First-principles data

DFT-PBE gives AuNi4In3 (P-6m2) (remark: another spin order may be lower) a net magnetic moment of 1.80 μB per formula unit.

hybrid DFT (HSE06) gives K2BiScTe4 (P2/m) a net magnetic moment of 0.00 μB per formula unit.

DFT (r2SCAN) gives BiCu3Te4 (P-43m) a net magnetic moment of 0.00 μB per formula unit.

r2SCAN+U gives ZnNi2GeO5 (Imma) a net magnetic moment of 1.00 μB per formula unit.